Co2Cu (space group Immm) / r²SCAN / cell volume (6 atoms): 65.82 Å³
SrMo2O4(AsO4)2 (space group P21/c) / r2SCAN+rVV10 / cell volume: 466.5 Å³ / number of formula units Z: 2
CdHgH3F (space group Amm2) / PBE+D3(BJ) / unit-cell volume (Z = 2): 169.3 Å³ / volume per atom: 14.11 Å³
Li4(OH)3Br (space group P21/m) / r²SCAN / cell volume V (Z = 2): 262.9 Å³